- Au1 Cs1 Hf1 S3 (No. 63): HSEsol calculated E_gap 1.46 eV
- Pa1 Rb1 S3 (No. 221), interstitial Rb (Rb_i), Δμ at the growth limit of lowest defect ΔH_f: r²SCAN+rVV10 with HSE06 band edges (remark: further charges may be stable) charge-state +1 formation energy (E_F at the VB maximum) 0.36 eV, charge-state 0 formation energy (E_F at the VB maximum) 2.09 eV
- O2 Sr1 Zn1 (No. 166), +1.2% biaxial strain parallel to (0001): HSE a-axis length 3.874 Å, c-axis length 17.91 Å, theoretical density 3.960 g/cm³, average nearest-neighbor distance ⟨d_NN⟩ 1.954 Å, min. Zn–1NN distance 1.754 Å, longest Zn–X distance (X = first-shell neighbor) 1.754 Å
- ordered Hf0.5Zr0.5O2 (No. 7), Ga-Ga pair (GaHf–GaHf), alloy in an ordered configuration: HSE (remark: the host may rearrange around Ga_Hf–Ga_Hf(0)) binding energy of the complex for neutral defects (energy released on pairing) 1.63 eV
- Cd5SeS4 (R3m), self-trapped hole: r²SCAN+rVV10 (remark: no self-trapped carrier was found) energy gain upon self-trapping 0.00 eV
- NbNiSi (Pnma): r²SCAN theoretical density 7.43 g/cm³, energy above the convex hull of competing phases -47 meV/atom, cohesive energy per atom 6.01 eV per atom, DOS at the Fermi level 0.61 per eV per atom
- Cu2 Mg1 P4 (No. 70): r²SCAN shifted to the HSE06 gap calculated offset of the absorption onset above the band gap 0.39 eV, energy at which direct absorption first reaches 10 per micrometre 2.12 eV, direct optical absorption coefficient α at λ = 589 nm 9.6 per μm, ideal solar conversion efficiency of a 0.5 micron thick PV cell without phonon-assisted absorption 15.2 %
- BaAgGa6 (P4/mmm), neutral Ag vacancy, 32-atom cell: GGA-PBEsol (remark: doubtful: the average over energy may be far from the value at the Fermi level itself, and can even change the other way) density of states N(E) averaged over approximately E_F ± 0.4 eV 0.304 states/eV per atom
- Gd1 Pd1 Si3 (No. 107): r²SCAN+rVV10 incompressibility 121 GPa
- Ca2 Mg1 O6 Ru1 (No. 14): r²SCAN average atomic basin volume of calcium from Bader analysis 11.3 Å³, average atomic basin volume of magnesium from Bader analysis 4.4 Å³, average atomic basin volume of ruthenium from Bader analysis 9.1 Å³, average atomic basin volume of oxygen from Bader analysis 12.9 Å³
- Ca1 Mn1 Sn1 (No. 129), (100) surface, half a plane of Ca1 Mn1 Sn1 termination above Ca1 Mn1 Sn1: r²SCAN workfunction 3.73 eV
- TiTa2Mo5 (I4/mmm): EAM (force field) incompressibility 223 GPa
- Dy1 Sb1 Sc1 (No. 129): r²SCAN+rVV10 incompressibility 77 GPa
- Al7 Zn1 (No. 225): r²SCAN Im ε_inter at ħω = 0.5 eV 148, Im ε_inter at ħω = 0.75 eV 93, Im ε_inter at ħω = 1 eV 50, Im ε_inter at ħω = 1.25 eV 25, Im ε_inter at ħω = 1.5 eV 19, Im ε_inter at ħω = 2 eV 39
- Sc1 Se3 Zr1 (No. 12): r²SCAN Im ε_inter at ħω = 3 eV 9.0, Im ε_inter at ħω = 5 eV 6.7
- geikielite (MgTiO3): r²SCAN (s11 + s12) at T = 0 K 2.37 1/TPa, 0 K compliance matrix element S13 -0.74 1/TPa, 0 K compliance matrix element S33 4.09 1/TPa
- Cu4Mo5O17 (P-1): r²SCAN shifted to the HSE06 gap 589 nm refractive index along an indicatrix axis inclined at 35° to a 3.76, index of refraction at 589 nm for light polarized 56° from the c-axis 3.89, refractive index at 589 nm in a direction 20° from the b axis 4.34
- Al2 Au1 Nb1 (No. 123), (100)-plane biaxial strain: +2%, cell clamped out of plane: PET-OMat-S (machine-learned potential) energy difference ΔE with respect to the unstrained lattice 11.73 meV/atom, average of the two in-plane principal stresses (tension taken as positive) 5.482 GPa
- Co4 Ni4 Pt1 (No. 139), (110) surface, thickness t = 21.2 Å: GGA-PBEsol density of states N(E) averaged over approximately E_F ± 0.2 eV 1.048 states/eV per atom, spin polarization ratio near the Fermi energy -64.72 %, maximum atom-resolved spin moment 1.944 μ_B
- Mo(100)/1L α-In2Se3 (octahedral In down) contact: r²SCAN+rVV10 (remark: the sheet didn't stay whole) W_ad (unrelaxed) 4.935 J/m^2, interlayer spacing at the contact 1.753 Å, work function Φ of the contact 3.939 eV, ΔE_vac on adding the sheet 0.947 eV
- Ca3 La1 O9 Y3 (No. 146): r²SCAN calculated smallest direct gap 4.524 eV
- Rb2Zn(SeO4)2·6H2O (P21/c): r²SCAN shear modulus G 9.6 GPa, modulus of elasticity in tension 25.7 GPa, negative ratio of transverse to axial strain 0.34, theoretical density 2.91 g/cm³, bulk modulus under hydrostatic loading 26.0 GPa, universal elastic anisotropy index 0.80
- Cu(111) deposited on LiYF4(112): r²SCAN+rVV10 metal–substrate distance 2.14 Å
- Ba2 Gd1 O6 Ru1 (No. 225): r²SCAN electric field gradient (EFG) V_zz at oxygen nuclei 4.98 ×10²¹ V/m², O quadrupolar asymmetry parameter η_Q 0.00, magnitude of the O quadrupole coupling constant 3.08 MHz, highest O NQR frequency 0.925 MHz
- Hg1 I6 Np1 V1 (No. 149), 237Np Mössbauer spectrum: r²SCAN+rVV10 isomeric shift of Np referred to NpAl2 5 mm/s
- Co1 Cr1 Cu1 O4 (No. 91): r²SCAN+U electric field gradient (EFG) V_zz at copper nuclei -20.4 ×10²¹ V/m², Cu quadrupolar asymmetry parameter η_Q 0.01, magnitude of the Cu quadrupole coupling constant 108 MHz, highest Cu NQR frequency 54.2 MHz, electric field gradient (EFG) V_zz at cobalt nuclei 1.13 ×10²¹ V/m², Co quadrupolar asymmetry parameter η_Q 0.29
- Rh2O3(II)-type Ga2O3: r²SCAN shortest Ga–O bond length 1.93 Å
- In1 Sb1 Se1 (No. 8): HSE06 + SOC Seebeck coefficient α at 900 K without doping -393 μV K⁻¹
- Au1 Ga1 Ti1 (No. 63): r²SCAN heat of formation -0.42 eV per atom
- Al3BP4 (P63mc): PET-OMat-S (machine-learned potential) heat of formation -0.45 eV per atom
- film of tetragonal Si3Ge(110) [diamond structure (100)] on tetragonal SnO(001): r²SCAN+rVV10 with HSE06 band edges valence band lineup (Si3Ge measured from SnO) 0.101 eV, conduction band lineup (Si3Ge measured from SnO) 0.684 eV
- Cr1 Ni5 Pd2 (No. 139): r²SCAN mean Bader charge on chromium atoms 0.86 e, mean Bader charge on nickel atoms -0.08 e, mean Bader charge on palladium atoms -0.24 e